Calculated properties

Al2PAs (P-4m2), -1% biaxial strain in the (110) plane; r²SCAN; strain energy 1.795 meV atom⁻¹; half-trace of the in-plane stress tensor (compression negative) -1.339 GPa
Gd₃Sc₅O₁₂ (Ia-3d); r²SCAN shifted to the HSE06 gap; direct-transition absorption onset at α = 10 × 10⁴ cm⁻¹ 6.23 eV; α_dir(589 nm) 0.00 per μm; ideal solar cell efficiency for a 0.5 μm thick absorber with direct absorption only 0.0 %
TlCu2BrCl2 (P21/m); r²SCAN+rVV10; closest Cu–Cl contact distance 2.31 Å; closest Cu–Br contact distance 2.51 Å; closest Tl–Cl contact distance 3.16 Å
Zn₂Ge₂AsP₃ (C2), Al incorporated on the Zn sublattice; HSE; (+1/0) thermodynamic transition level above the valence band edge 1.76 eV; (+1/0) thermodynamic transition level below the conduction band edge 0.03 eV